DFT results

When Y2ScIn3AlGaN8 (space group Cm) is calculated with LDA, the unit-cell volume is 372.8 Å³ and the number of formula units Z is 2.
We ran r²SCAN on HfTi3N (space group Pm-3m) and found that its unit-cell volume (Z = 1) is 75.30 Å³ and its volume per atom is 15.06 Å³.